Calculated properties

[r2SCAN] CmHO (F-43m): occupation number n_6d per Cm atom = 1.4, occupied Cm 6d band center relative to the VBM = -3.42 eV, occupation number n_5f per Cm atom = 7.1, occupied Cm 5f band center relative to the VBM = -1.68 eV, O 2p PDOS per atom integrated over occupied states = 4.8, O 2p-band center vs. VBM (occupied states) = -3.33 eV
[r2SCAN] Ba4GeBi (C2/c): Ba 5p PDOS per atom integrated over occupied states = 6.0, E_F-referenced center of mass of the occupied Ba 5p partial DOS = -14.65 eV, Ge 4s PDOS per atom integrated over occupied states = 1.8, E_F-referenced center of mass of the occupied Ge 4s partial DOS = -7.55 eV, Ge 4p PDOS per atom integrated over occupied states = 4.2, E_F-referenced center of mass of the occupied Ge 4p partial DOS = -1.34 eV
[r2SCAN+rVV10] NpSc2Ag2Se6 (C2/m): Ag 4d PDOS per atom integrated over occupied states = 9.8, Ag 4d-band center vs. VBM (occupied states) = -3.50 eV, Sc 3d PDOS per atom integrated over occupied states = 1.6, Np 6d PDOS per atom integrated over occupied states = 2.4, Np 5f PDOS per atom integrated over occupied states = 4.0, Np 5f-band center vs. VBM (occupied states) = -0.81 eV
[r2SCAN] Al3ScGe3 (R-3): Sc 3d PDOS per atom integrated over occupied states = 1.8, E_F-referenced center of mass of the occupied Sc 3d partial DOS = -2.62 eV, Al 3p PDOS per atom integrated over occupied states = 1.9, E_F-referenced center of mass of the occupied Al 3p partial DOS = -4.96 eV, Ge 4s PDOS per atom integrated over occupied states = 1.3, E_F-referenced center of mass of the occupied Ge 4s partial DOS = -8.93 eV
[r2SCAN] Co4Fe2Ge2C (I4/mmm): Fe 3d PDOS per atom integrated over occupied states = 6.6, E_F-referenced center of mass of the occupied Fe 3d partial DOS = -3.49 eV, Co 3d PDOS per atom integrated over occupied states = 7.8, E_F-referenced center of mass of the occupied Co 3d partial DOS = -2.62 eV, Ge 4s PDOS per atom integrated over occupied states = 1.5, E_F-referenced center of mass of the occupied Ge 4s partial DOS = -10.11 eV
[r2SCAN] LaMgCu2 (Pmmn): La 5d PDOS per atom integrated over occupied states = 2.8, E_F-referenced center of mass of the occupied La 5d partial DOS = -1.89 eV, La 4f PDOS per atom integrated over occupied states = 0.1, E_F-referenced center of mass of the occupied La 4f partial DOS = -1.83 eV, Cu 3d PDOS per atom integrated over occupied states = 9.7, E_F-referenced center of mass of the occupied Cu 3d partial DOS = -3.10 eV
[r2SCAN] SrMgNi4 (F-43m): Ni 3d PDOS per atom integrated over occupied states = 9.0, E_F-referenced center of mass of the occupied Ni 3d partial DOS = -1.65 eV
[r2SCAN] In2AgY (I4/mmm): Y 4d PDOS per atom integrated over occupied states = 2.3, E_F-referenced center of mass of the occupied Y 4d partial DOS = -2.18 eV, Ag 4d PDOS per atom integrated over occupied states = 9.7, E_F-referenced center of mass of the occupied Ag 4d partial DOS = -5.26 eV, In 5s PDOS per atom integrated over occupied states = 1.2, E_F-referenced center of mass of the occupied In 5s partial DOS = -5.56 eV
[r2SCAN+rVV10] C11H13NO3 (P2_1): C 2p PDOS per atom integrated over occupied states = 2.8, C 2p-band center vs. VBM (occupied states) = -4.39 eV, H 1s PDOS per atom integrated over occupied states = 0.7, H 1s-band center vs. VBM (occupied states) = -5.17 eV, O 2p PDOS per atom integrated over occupied states = 4.4, O 2p-band center vs. VBM (occupied states) = -3.42 eV
[r2SCAN+rVV10] La8As4Se3 (C2/m): La 5d PDOS per atom integrated over occupied states = 2.0, La 4f PDOS per atom integrated over occupied states = 0.2, E_F-referenced center of mass of the occupied La 4f partial DOS = -2.24 eV, As 4s PDOS per atom integrated over occupied states = 1.5, E_F-referenced center of mass of the occupied As 4s partial DOS = -10.48 eV, As 4p PDOS per atom integrated over occupied states = 3.7
[r2SCAN] aluminium tantalate (Pbcn): Al 3p PDOS per atom integrated over occupied states = 0.6, Al 3p-band center vs. VBM (occupied states) = -4.17 eV, Ta 5d PDOS per atom integrated over occupied states = 2.3, Ta 5d-band center vs. VBM (occupied states) = -3.92 eV, O 2p PDOS per atom integrated over occupied states = 5.0, O 2p-band center vs. VBM (occupied states) = -2.66 eV
[r2SCAN] PtSr2P3 (Fmmm): Pt 5d PDOS per atom integrated over occupied states = 9.1, E_F-referenced center of mass of the occupied Pt 5d partial DOS = -3.84 eV, P 3p PDOS per atom integrated over occupied states = 4.0, E_F-referenced center of mass of the occupied P 3p partial DOS = -3.60 eV
[r2SCAN+rVV10] RhTl2KBr6 (P2_1/c): K 3p PDOS per atom integrated over occupied states = 6.0, K 3p-band center vs. VBM (occupied states) = -13.03 eV, Tl 6s PDOS per atom integrated over occupied states = 1.9, Tl 6s-band center vs. VBM (occupied states) = -3.78 eV, Tl 6p PDOS per atom integrated over occupied states = 0.9, Rh 4d PDOS per atom integrated over occupied states = 7.8
[r2SCAN] InGa4Sn2 (C2/c): Ga 4p PDOS per atom integrated over occupied states = 2.0, E_F-referenced center of mass of the occupied Ga 4p partial DOS = -3.32 eV, Sn 5s PDOS per atom integrated over occupied states = 1.3, E_F-referenced center of mass of the occupied Sn 5s partial DOS = -7.03 eV, Sn 5p PDOS per atom integrated over occupied states = 2.4, E_F-referenced center of mass of the occupied Sn 5p partial DOS = -3.08 eV
[r2SCAN+U+rVV10] FeCd2Rb3Cl9 (C2/m): Cl 3p PDOS per atom integrated over occupied states = 5.7, Cl 3p-band center vs. VBM (occupied states) = -2.18 eV
[r2SCAN] CoFe4B2P (I4/mcm): P 3p PDOS per atom integrated over occupied states = 3.8, E_F-referenced center of mass of the occupied P 3p partial DOS = -5.97 eV
[r2SCAN+U] Mn3Cr2Sn(PO4)6 (P1): Sn 5p PDOS per atom integrated over occupied states = 0.9, Sn 5p-band center vs. VBM (occupied states) = -7.51 eV, P 3p PDOS per atom integrated over occupied states = 1.0, P 3p-band center vs. VBM (occupied states) = -6.84 eV, O 2p PDOS per atom integrated over occupied states = 5.1, O 2p-band center vs. VBM (occupied states) = -4.68 eV
[r2SCAN] ZnNa2Si2S6 (Cc): Zn 3d PDOS per atom integrated over occupied states = 10, Zn 3d-band center vs. VBM (occupied states) = -5.72 eV, Si 3p PDOS per atom integrated over occupied states = 2.2, S 3p PDOS per atom integrated over occupied states = 4.8, S 3p-band center vs. VBM (occupied states) = -2.11 eV
[r2SCAN+rVV10] TaCoTe2 (P2_1/c): Co 3d PDOS per atom integrated over occupied states = 7.9, E_F-referenced center of mass of the occupied Co 3d partial DOS = -2.06 eV, Ta 5d PDOS per atom integrated over occupied states = 4.1, E_F-referenced center of mass of the occupied Ta 5d partial DOS = -2.88 eV, Te 5s PDOS per atom integrated over occupied states = 1.8, E_F-referenced center of mass of the occupied Te 5s partial DOS = -11.75 eV
[r2SCAN+rVV10] C26H24MnN6O2S2 (P-1): N 2p PDOS per atom integrated over occupied states = 3.5, N 2p-band center vs. VBM (occupied states) = -5.42 eV, H 1s PDOS per atom integrated over occupied states = 0.7, H 1s-band center vs. VBM (occupied states) = -6.98 eV, Mn 3d PDOS per atom integrated over occupied states = 5.2, Mn 3d-band center vs. VBM (occupied states) = -2.25 eV
[r2SCAN] Fe2ZrGa (Pmma): Fe 3d PDOS per atom integrated over occupied states = 6.8, E_F-referenced center of mass of the occupied Fe 3d partial DOS = -2.48 eV, Zr 4d PDOS per atom integrated over occupied states = 3.1, E_F-referenced center of mass of the occupied Zr 4d partial DOS = -2.18 eV, Ga 4s PDOS per atom integrated over occupied states = 1.2, E_F-referenced center of mass of the occupied Ga 4s partial DOS = -7.00 eV
[r2SCAN] PaRhIn5 (P4/mmm): In 5s PDOS per atom integrated over occupied states = 1.0, E_F-referenced center of mass of the occupied In 5s partial DOS = -5.72 eV, In 5p PDOS per atom integrated over occupied states = 1.8, E_F-referenced center of mass of the occupied In 5p partial DOS = -3.13 eV
[r2SCAN+rVV10] TlPbI2Cl (Cmcm): Tl 6s PDOS per atom integrated over occupied states = 2.0, Tl 6s-band center vs. VBM (occupied states) = -3.82 eV, Tl 6p PDOS per atom integrated over occupied states = 0.9, Pb 6s PDOS per atom integrated over occupied states = 2.0, Pb 6s-band center vs. VBM (occupied states) = -6.80 eV, Pb 6p PDOS per atom integrated over occupied states = 1.5
[r2SCAN] PtPdY2Sb2 (Pm): Y 4d PDOS per atom integrated over occupied states = 2.1, Y 4d-band center vs. VBM (occupied states) = -2.97 eV, Pd 4d PDOS per atom integrated over occupied states = 9.3, Pd 4d-band center vs. VBM (occupied states) = -3.81 eV, Pt 5d PDOS per atom integrated over occupied states = 9.0, Pt 5d-band center vs. VBM (occupied states) = -3.86 eV